Sn2O3 in No. 29 by QSGW with the vertex -> band gap by QSGW with the vertex 3.15 eV, least direct gap by QSGW with the vertex 3.52 eV